Within r²SCAN+rVV10, cubic CsAu(110)/cubic InP(110) is found to have a work of separation per unit area of 0.609 J m-2, a minimum atom–atom distance between film and substrate of 2.83 Å and an interface dipole Δ of -2.21 eV.
Within r²SCAN+rVV10, BiI2Br (No. 12) is found to have a b-axis electron effective mass of 0.29 m0, an effective electron mass at 14° to the [101] direction of 0.85 m0 and an effective electron mass at 16° to the [10−1] direction of 2.5 m0.